DFT results

Crystal  Symmetry  Method  Result
Na$_{4}$BrF$_{3}$  Pm$\bar{3}$m  PET-MAD-S 1.6 (machine-learned potential)  conventional cell volume (Z = 1) 134.3 Å³
Fe$_{2}$Ga$_{3}$N$_{5}$  I$\bar{4}$m2  GGA-PBEsol  conventional cell volume (20 atoms) 209.2 Å³; volume per atom 10.46 Å³
FeNiF$_{4}$  Cmmm  GGA-PBEsol  conventional cell volume (Z = 2) 138.5 Å³
Ag$_{4}$Sn  C2/m  GGA-PBEsol  conventional cell volume (Z = 2) 178.2 Å³
Sc$_{6}$InYN$_{8}$  R3m  PET-OMat-S+D3(BJ) (machine-learned potential)  conventional cell volume (hexagonal axes) 566.1 Å³; number of atoms in the cell 48
GaGeSiO$_{6}$  P2  PBE+D3(BJ)  conventional cell volume (9 atoms) 149.2 Å³
strontium disilicide  P6$_{3}$mc  optB88-vdW  conventional cell volume 146.3 Å³; number of formula units Z 2
RaCaPb2F8  I-4m2  r²SCAN  conventional cell volume (Z = 2) 415.0 Å³
Sn$_{3}$S$_{2}$Se$_{4}$  Cm  DFT-LDA  conventional cell volume (18 atoms) 424.6 Å³; volume per atom 23.59 Å³
Cu$_{3}$Zn$_{2}$Ga  P2/c  r²SCAN  conventional cell volume 152.0 Å³; number of atoms in the cell 12
FeB-type titanium monosilicide  Pnma  GGA-PBEsol  conventional cell volume (8 atoms) 116.1 Å³
TiSiC$_{2}$  R3m  GGA-PBE  conventional cell volume (hexagonal axes, 12 atoms) 142.1 Å³
KAlTe$_{2}$  I4/mcm  PET-OMat-S+D3(BJ) (machine-learned potential)  conventional cell volume 495.9 Å³; number of atoms in the cell 16
MgSc$_{2}$O  R3m  DFT-LDA  conventional cell volume (hexagonal axes) 197.3 Å³; number of atoms in the cell 12
Mn$_{2}$NiO$_{3}$  P$\bar{3}$m1  GGA-PBE  conventional cell volume 61.50 Å³; number of atoms in the cell 6
Pt$_{6}$BeAl  Fm$\bar{3}$m  r²SCAN  conventional cell volume (Z = 4) 457.9 Å³; volume per atom 14.31 Å³
Cu$_{5}$Al$_{3}$  P3m1  HISS  conventional cell volume (Z = 1) 106.8 Å³
NiAgBi$_{4}$  P4/mmm  r²SCAN  conventional cell volume (Z = 1) 160.2 Å³; volume per atom 26.70 Å³
CaH$_{2}$F$_{4}$  Fddd  HSE  conventional cell volume 605.7 Å³; number of formula units Z 8
NaCr$_{5}$Se$_{8}$  C2/m  r²SCAN  conventional cell volume (Z = 2) 595.0 Å³
sulfur dioxide  Aea2  r2SCAN+U+rVV10  conventional cell volume 203.5 Å³; number of formula units Z 4
Al$_{3}$P$_{2}$Sb  I$\bar{4}$m2  DFT-LDA  conventional cell volume (12 atoms) 270.3 Å³; volume per atom 22.53 Å³
Ni(NH3)2Cl2  C2/m  r2SCAN+rVV10  conventional cell volume (Z = 2) 225.1 Å³
BaPd$_{2}$Ga  Pmmn  r2SCAN+rVV10  conventional cell volume (8 atoms) 185.4 Å³
NaMoGa2F6  Fm-3m  GGA-PBEsol  conventional cell volume (Z = 4) 599.1 Å³
Ti2Si  P-62m  r²SCAN  conventional cell volume (Z = 3) 140.9 Å³
double perovskite Ba2CdWO6  -  GGA-PBEsol  conventional cell volume 575.3 Å³; number of atoms in the cell 40
CsNa2FeO3  Pmmn  PBE+U  conventional cell volume 257.9 Å³; number of formula units Z 2
Rb$_{2}$NpIr$_{3}$O$_{12}$  R$\bar{3}$m  r²SCAN  conventional cell volume (hexagonal axes) 818.6 Å³; number of atoms in the cell 54
SnAlGe$_{2}$  Pmm2  MACE-MPA-0 (machine-learned potential)  conventional cell volume (Z = 1) 85.15 Å³
WTa$_{2}$S$_{2}$Te$_{4}$  P3m1  rev-vdW-DF2  conventional cell volume (Z = 1) 215.7 Å³
Nb$_{2}$MnFeIr$_{2}$Al$_{2}$  P$\bar{4}$m2  GGA-PBEsol  conventional cell volume 111.3 Å³; number of atoms in the cell 8